Calculated properties

| Formula | Symmetry | Functional | Result |
|---|---|---|---|
| hexagonal Ba₄Cu₃Au | P-6m2 | r²SCAN+SOC | cell volume 296.8 Å³; number of atoms in the cell 8 |
| tetragonal Sc₄CoRu₃C₈ | I-42m | PBEsol | conventional cell volume (Z = 2) 353.6 Å³ |
| monoclinic Ca₅As₄P₄ | C2/m | r²SCAN+rVV10 | volume of the unit cell (Z = 2) 612.8 Å³; volume per atom 23.57 Å³ |
| trigonal Ge₂P₂Te | P-3m1 | PBE+D3(BJ) | unit cell volume (5 atoms) 112.5 Å³ |
| FeB-type MnB | Pnma | r²SCAN | volume of the unit cell 66.56 Å³; number of atoms in the cell 8; volume per atom 8.320 Å³ |
| monoclinic MnFe₃B₄ | C2/c | r²SCAN | unit cell volume 261.4 Å³; number of atoms in the cell 32 |
| RbTmSnI6 | P312 | r²SCAN+rVV10 | unit cell volume 413.6 Å³; number of atoms in the cell 9; volume per atom 45.95 Å³ |
| tetragonal CdMoTeO₆ | P-42₁m | r²SCAN | volume of the unit cell (18 atoms) 255.1 Å³ |
| tetragonal BeHgPbSe₄ | I-4 | PET-OMAD-S (machine-learned potential) | volume of the conventional unit cell 363.0 Å³; number of formula units Z 2 |
| Cs2MgPbSe3S | Cm | HSE06 | unit cell volume 539.5 Å³; number of atoms in the cell 16 |
| cubic SnAgGe | F-43m | r²SCAN+rVV10 | cell volume V 270.5 Å³; number of atoms in the cell 12 |
| tetragonal KCaP | P4/nmm | HSEsol | unit cell volume 183.4 Å³; number of atoms in the cell 6; volume per atom 30.57 Å³ |
| orthorhombic In₂Te | Cmcm | PBEsol | cell volume (Z = 4) 353.2 Å³; volume per atom 29.44 Å³ |
| trigonal CrSe₂ | P-3m1 | rVV10 | unit-cell volume (Z = 1) 62.59 Å³ |
| monoclinic Nb₂Se₅ | P2₁/m | r²SCAN+rVV10 | unit cell volume 1292 Å³; number of atoms in the cell 56 |
| monoclinic Cs₃ZnF₆ | C2/m | r²SCAN | cell volume 412.8 Å³; number of atoms in the cell 20 |
| trigonal Nb₂W₃C₂N₃ | P3m1 | HSE06 | volume of the conventional unit cell 104.2 Å³; number of formula units Z 1 |
| monoclinic YLu₃Sc₄In₂N₁₀ | C2 | MACE-MPA-0 (machine-learned potential) | unit-cell volume (Z = 2) 503.5 Å³; volume per atom 12.59 Å³ |
| 1T-CoTe₂ | - | r²SCAN+SOC | cell volume V 69.78 Å³; number of formula units Z 1 |
| Ag2ZnSiSSe3 | Cm | PBEsol | unit cell volume (Z = 4) 726.6 Å³ |
| monoclinic GeNbO₄ | Pc | r²SCAN | volume of the conventional unit cell 276.2 Å³; number of atoms in the cell 24 |
| B11 TiAg | - | r²SCAN-L | cell volume V (4 atoms) 69.52 Å³ |
| hexagonal LaGaAl | P6₃/mmc | HSE06 | volume of the conventional unit cell 147.9 Å³; number of atoms in the cell 6; volume per atom 24.65 Å³ |
| pyrite FeS₂ | Pa-3 | PET-OMat-S (machine-learned potential) | unit cell volume 156.4 Å³; number of formula units Z 4; volume per atom 13.03 Å³ |
| tetragonal Co₃NiSi₈ | I4/mmm | SevenNet-l3i5 (machine-learned potential) | unit cell volume 308.6 Å³; number of formula units Z 2; volume per atom 12.86 Å³ |
| orthorhombic CuZn₂Al | Pmm2 | r²SCAN | volume of the unit cell 54.30 Å³; number of formula units Z 1 |
| tetragonal Ta₃Ni₂ | I4/mmm | PBEsol | unit-cell volume 148.1 Å³; number of formula units Z 2 |
| chalcopyrite MgSiP₂ | I-42d | SCAN | unit cell volume (Z = 4) 331.1 Å³ |
| rhombohedral Sn₂Ge₅Te₇ | R-3m | PBEsol | volume of the conventional unit cell (hexagonal axes) 1142 Å³; number of atoms in the cell 42 |
| calcite-type InBO₃ | - | PBEsol | volume of the conventional unit cell (hexagonal axes, 30 atoms) 314.0 Å³; volume per atom 10.47 Å³ |
| tetragonal ZrCuAg₂ | I4/mmm | SevenNet-l3i5 (machine-learned potential) | cell volume (8 atoms) 141.4 Å³ |
| Pb5CdS3Te3 | P3m1 | WC | cell volume 337.3 Å³; number of formula units Z 1 |